DFT results

When Au$_5$Pd$_4$ in #139 is calculated with r2SCAN, the cell volume per atom is 16.3 A^3/atom.

When AuIr$_2$Zr in #123 (-2% uniaxial strain along [001]) is calculated with PBEsol, the cell volume per atom is 15.8 A^3/atom.